When AuK2S4Ta (Fddd, orthorhombic) is calculated with r2SCAN+rVV10 shifted to the HSE06 gap, the direct absorption edge (α = 1 μm⁻¹) is 3.20 eV, the calculated energy difference ΔE (absorption onset minus band gap) is 0.12 eV, the direct absorption edge (α = 10 μm⁻¹) is 3.71 eV, the coefficient of direct absorption for 589 nm light is 0.00 per μm and the theoretical maximum power conversion efficiency of a 0.5 μm thick solar cell from direct absorption is 2.7 %.

We ran r2SCAN shifted to the HSE06 gap on ClO6PaTe (Imma, orthorhombic) and found that its direct absorption edge (α = 1 μm⁻¹) is 4.20 eV, its calculated energy difference ΔE (absorption onset minus band gap) is 0.74 eV, its direct absorption edge (α = 10 μm⁻¹) is 4.80 eV, its coefficient of direct absorption for 589 nm light is 0.00 per μm and its theoretical maximum power conversion efficiency of a 0.5 μm thick solar cell from direct absorption is 0.1 %.

When Cl2Cs3F5Hg2 (I4/mmm, tetragonal) is calculated with r2SCAN+rVV10 shifted to the HSE06 gap, the direct absorption edge (α = 1 μm⁻¹) is 4.37 eV, the calculated energy difference ΔE (absorption onset minus band gap) is 1.34 eV, the direct absorption edge (α = 10 μm⁻¹) is 4.77 eV, the coefficient of direct absorption for 589 nm light is 0.00 per μm and the theoretical maximum power conversion efficiency of a 0.5 μm thick solar cell from direct absorption is 0.0 %.

We ran r2SCAN+U shifted to the HSE06 gap on FeK2O4Sr (I-4, tetragonal) and found that its direct absorption edge (α = 1 μm⁻¹) is 3.11 eV, its calculated energy difference ΔE (absorption onset minus band gap) is 0.00 eV, its direct absorption edge (α = 10 μm⁻¹) is 3.19 eV, its coefficient of direct absorption for 589 nm light is 0.00 per μm and its theoretical maximum power conversion efficiency of a 0.5 μm thick solar cell from direct absorption is 3.1 %.

We ran r2SCAN shifted to the HSE06 gap on Li2O3Tc (C2/c, monoclinic) and found that its direct absorption edge (α = 1 μm⁻¹) is 3.15 eV, its calculated energy difference ΔE (absorption onset minus band gap) is 0.09 eV, its direct absorption edge (α = 10 μm⁻¹) is 3.26 eV, its coefficient of direct absorption for 589 nm light is 0.00 per μm and its theoretical maximum power conversion efficiency of a 0.5 μm thick solar cell from direct absorption is 3.0 %.

When BrFr2HO (P2_1/m, monoclinic) is calculated with r2SCAN+rVV10 shifted to the HSE06 gap, the direct absorption edge (α = 1 μm⁻¹) is 4.77 eV, the calculated energy difference ΔE (absorption onset minus band gap) is 0.43 eV, the direct absorption edge (α = 10 μm⁻¹) is 5.93 eV, the coefficient of direct absorption for 589 nm light is 0.00 per μm and the theoretical maximum power conversion efficiency of a 0.5 μm thick solar cell from direct absorption is 0.0 %.

When AsCl6PbRb (P312, trigonal) is calculated with r2SCAN+rVV10 shifted to the HSE06 gap, the direct absorption edge (α = 1 μm⁻¹) is 4.06 eV, the calculated energy difference ΔE (absorption onset minus band gap) is 0.11 eV, the direct absorption edge (α = 10 μm⁻¹) is 4.29 eV, the coefficient of direct absorption for 589 nm light is 0.00 per μm and the theoretical maximum power conversion efficiency of a 0.5 μm thick solar cell from direct absorption is 0.0 %.

We ran r2SCAN+U+rVV10 shifted to the HSE06 gap on Cl8CrPbSn2 (P-1, triclinic) and found that its direct absorption edge (α = 1 μm⁻¹) is 3.67 eV, its calculated energy difference ΔE (absorption onset minus band gap) is 0.83 eV, its direct absorption edge (α = 10 μm⁻¹) is 4.84 eV, its coefficient of direct absorption for 589 nm light is 0.00 per μm and its theoretical maximum power conversion efficiency of a 0.5 μm thick solar cell from direct absorption is 0.8 %.

We ran r2SCAN shifted to the HSE06 gap on Rb2O2H2SeCl4 (Cmc21) and found that its direct absorption edge (α = 1 μm⁻¹) is 4.08 eV, its calculated energy difference ΔE (absorption onset minus band gap) is 0.29 eV, its direct absorption edge (α = 10 μm⁻¹) is 4.11 eV, its coefficient of direct absorption for 589 nm light is 0.00 per μm and its theoretical maximum power conversion efficiency of a 0.5 μm thick solar cell from direct absorption is 0.0 %.

We ran r2SCAN shifted to the HSE06 gap on Ca2MnS3 (Pnma, orthorhombic) and found that its direct absorption edge (α = 1 μm⁻¹) is 3.33 eV, its calculated energy difference ΔE (absorption onset minus band gap) is 0.30 eV, its direct absorption edge (α = 10 μm⁻¹) is 3.75 eV, its coefficient of direct absorption for 589 nm light is 0.00 per μm and its theoretical maximum power conversion efficiency of a 0.5 μm thick solar cell from direct absorption is 1.9 %.

When Ba3LaLuS6 (R-3c, rhombohedral) is calculated with r2SCAN+rVV10 shifted to the HSE06 gap, the direct absorption edge (α = 1 μm⁻¹) is 3.19 eV, the calculated energy difference ΔE (absorption onset minus band gap) is 0.04 eV, the direct absorption edge (α = 10 μm⁻¹) is 3.34 eV, the coefficient of direct absorption for 589 nm light is 0.00 per μm and the theoretical maximum power conversion efficiency of a 0.5 μm thick solar cell from direct absorption is 2.8 %.

We ran r2SCAN shifted to the HSE06 gap on Ba3NaO20Si6Y3 (Ama2, orthorhombic) and found that its direct absorption edge (α = 1 μm⁻¹) is 6.95 eV, its calculated energy difference ΔE (absorption onset minus band gap) is 0.47 eV, its direct absorption edge (α = 10 μm⁻¹) is 7.72 eV, its coefficient of direct absorption for 589 nm light is 0.00 per μm and its theoretical maximum power conversion efficiency of a 0.5 μm thick solar cell from direct absorption is 0.0 %.

We ran r2SCAN shifted to the HSE06 gap on Ag2H2P2O7 (Fddd) and found that its direct absorption edge (α = 1 μm⁻¹) is 4.77 eV, its calculated energy difference ΔE (absorption onset minus band gap) is 0.74 eV, its direct absorption edge (α = 10 μm⁻¹) is 7.17 eV, its coefficient of direct absorption for 589 nm light is 0.00 per μm and its theoretical maximum power conversion efficiency of a 0.5 μm thick solar cell from direct absorption is 0.0 %.

When BiO5SrV (P-1, triclinic) is calculated with r2SCAN shifted to the HSE06 gap, the direct absorption edge (α = 1 μm⁻¹) is 4.21 eV, the calculated energy difference ΔE (absorption onset minus band gap) is 0.18 eV, the direct absorption edge (α = 10 μm⁻¹) is 4.46 eV, the coefficient of direct absorption for 589 nm light is 0.00 per μm and the theoretical maximum power conversion efficiency of a 0.5 μm thick solar cell from direct absorption is 0.0 %.

When La2MgO2Se2 (P-4m2, tetragonal) is calculated with r2SCAN shifted to the HSE06 gap, the direct absorption edge (α = 1 μm⁻¹) is 4.15 eV, the calculated energy difference ΔE (absorption onset minus band gap) is 0.50 eV, the direct absorption edge (α = 10 μm⁻¹) is 4.38 eV, the coefficient of direct absorption for 589 nm light is 0.00 per μm and the theoretical maximum power conversion efficiency of a 0.5 μm thick solar cell from direct absorption is 0.1 %.

When AlF5Sr (P2_1/c, monoclinic) is calculated with r2SCAN shifted to the HSE06 gap, the direct absorption edge (α = 1 μm⁻¹) is 10.11 eV, the calculated energy difference ΔE (absorption onset minus band gap) is 0.29 eV, the direct absorption edge (α = 10 μm⁻¹) is 10.74 eV, the coefficient of direct absorption for 589 nm light is 0.00 per μm and the theoretical maximum power conversion efficiency of a 0.5 μm thick solar cell from direct absorption is 0.0 %.

When Al3Na7O8 (P-1, triclinic) is calculated with r2SCAN shifted to the HSE06 gap, the direct absorption edge (α = 1 μm⁻¹) is 4.88 eV, the calculated energy difference ΔE (absorption onset minus band gap) is 0.36 eV, the direct absorption edge (α = 10 μm⁻¹) is 5.70 eV, the coefficient of direct absorption for 589 nm light is 0.00 per μm and the theoretical maximum power conversion efficiency of a 0.5 μm thick solar cell from direct absorption is 0.0 %.

When Cl4F2K2Sn (C2/m, monoclinic) is calculated with r2SCAN+rVV10 shifted to the HSE06 gap, the direct absorption edge (α = 1 μm⁻¹) is 5.35 eV, the calculated energy difference ΔE (absorption onset minus band gap) is 0.66 eV, the direct absorption edge (α = 10 μm⁻¹) is 5.76 eV, the coefficient of direct absorption for 589 nm light is 0.00 per μm and the theoretical maximum power conversion efficiency of a 0.5 μm thick solar cell from direct absorption is 0.0 %.

We ran r2SCAN+U shifted to the HSE06 gap on ZnIn2VO6 (P1) and found that its direct absorption edge (α = 1 μm⁻¹) is 2.97 eV, its calculated energy difference ΔE (absorption onset minus band gap) is 0.16 eV, its direct absorption edge (α = 10 μm⁻¹) is 4.46 eV, its coefficient of direct absorption for 589 nm light is 0.00 per μm and its theoretical maximum power conversion efficiency of a 0.5 μm thick solar cell from direct absorption is 4.1 %.

When C2H18MgN2O12S2 (P-1, triclinic) is calculated with r2SCAN+rVV10 shifted to the HSE06 gap, the direct absorption edge (α = 1 μm⁻¹) is 8.41 eV, the calculated energy difference ΔE (absorption onset minus band gap) is 0.86 eV, the direct absorption edge (α = 10 μm⁻¹) is 9.31 eV, the coefficient of direct absorption for 589 nm light is 0.00 per μm and the theoretical maximum power conversion efficiency of a 0.5 μm thick solar cell from direct absorption is 0.0 %.

When TlCrP2O7 (P21/c) is calculated with r2SCAN+U shifted to the HSE06 gap, the direct absorption edge (α = 1 μm⁻¹) is 4.94 eV, the calculated energy difference ΔE (absorption onset minus band gap) is 0.09 eV, the direct absorption edge (α = 10 μm⁻¹) is 6.11 eV, the coefficient of direct absorption for 589 nm light is 0.00 per μm and the theoretical maximum power conversion efficiency of a 0.5 μm thick solar cell from direct absorption is 0.0 %.

When C13H18N2O (P2_1, monoclinic) is calculated with r2SCAN+rVV10 shifted to the HSE06 gap, the direct absorption edge (α = 1 μm⁻¹) is 4.54 eV, the calculated energy difference ΔE (absorption onset minus band gap) is 0.10 eV, the direct absorption edge (α = 10 μm⁻¹) is 5.77 eV, the coefficient of direct absorption for 589 nm light is 0.00 per μm and the theoretical maximum power conversion efficiency of a 0.5 μm thick solar cell from direct absorption is 0.0 %.

When LaAuS2 (Pc) is calculated with r2SCAN+rVV10 shifted to the HSE06 gap, the direct absorption edge (α = 1 μm⁻¹) is 2.89 eV, the calculated energy difference ΔE (absorption onset minus band gap) is 0.32 eV, the direct absorption edge (α = 10 μm⁻¹) is 3.69 eV, the coefficient of direct absorption for 589 nm light is 0.00 per μm and the theoretical maximum power conversion efficiency of a 0.5 μm thick solar cell from direct absorption is 5.1 %.

When K2Na2SSe (P4mm, tetragonal) is calculated with r2SCAN+rVV10 shifted to the HSE06 gap, the direct absorption edge (α = 1 μm⁻¹) is 3.30 eV, the calculated energy difference ΔE (absorption onset minus band gap) is 0.04 eV, the direct absorption edge (α = 10 μm⁻¹) is 4.21 eV, the coefficient of direct absorption for 589 nm light is 0.00 per μm and the theoretical maximum power conversion efficiency of a 0.5 μm thick solar cell from direct absorption is 2.1 %.

We ran r2SCAN shifted to the HSE06 gap on K3Sm2ErO6 (C2/m) (remark: 4f levels left out) and found that its direct absorption edge (α = 1 μm⁻¹) is 5.51 eV, its calculated energy difference ΔE (absorption onset minus band gap) is 0.14 eV, its direct absorption edge (α = 10 μm⁻¹) is 5.69 eV, its coefficient of direct absorption for 589 nm light is 0.00 per μm and its theoretical maximum power conversion efficiency of a 0.5 μm thick solar cell from direct absorption is 0.0 %.

We ran r2SCAN+rVV10 shifted to the HSE06 gap on BaMgS4Sn (Fdd2, orthorhombic) and found that its direct absorption edge (α = 1 μm⁻¹) is 3.73 eV, its calculated energy difference ΔE (absorption onset minus band gap) is 0.04 eV, its direct absorption edge (α = 10 μm⁻¹) is 4.03 eV, its coefficient of direct absorption for 589 nm light is 0.00 per μm and its theoretical maximum power conversion efficiency of a 0.5 μm thick solar cell from direct absorption is 0.5 %.

When Gd2O2(CN2) (P-3m1) is calculated with r2SCAN shifted to the HSE06 gap, the direct absorption edge (α = 1 μm⁻¹) is 5.13 eV, the calculated energy difference ΔE (absorption onset minus band gap) is 0.02 eV, the direct absorption edge (α = 10 μm⁻¹) is 5.47 eV, the coefficient of direct absorption for 589 nm light is 0.00 per μm and the theoretical maximum power conversion efficiency of a 0.5 μm thick solar cell from direct absorption is 0.0 %.

We ran r2SCAN+rVV10 shifted to the HSE06 gap on Rb2S4SmTm (P2/m, monoclinic) (remark: 4f levels left out) and found that its direct absorption edge (α = 1 μm⁻¹) is 3.69 eV, its calculated energy difference ΔE (absorption onset minus band gap) is 0.54 eV, its direct absorption edge (α = 10 μm⁻¹) is 3.85 eV, its coefficient of direct absorption for 589 nm light is 0.00 per μm and its theoretical maximum power conversion efficiency of a 0.5 μm thick solar cell from direct absorption is 0.8 %.